We ran HSE06 on orthorhombic HgO8Pb2U in Pmmm and found that its calculated band gap is 0.6 eV.